Computed values

At the Boltzmann equation in the hybrid HSE06 level, theta-Al2O3 [C2/m] shows a relative coherence contribution to the lattice thermal conductivity at 300 K (HSE06) of 1.22 %, a κL anisotropy (max/min) at 300 K from the HSE06 phonon BTE of 1.78, a κL along the lowest-κ direction at 300 K (HSE06, BTE) of 27.44 W m-1 K-1, a mean phonon Γ/ω (HSE06, 300 K) of 0.7 % and an average κL at 300 K (HSE06, BTE) of 36.92 W m-1 K-1. When Al2O3 (sapphire (α), R-3c) is measured, the thermal conductivity is 30 W/(m K) (300 K).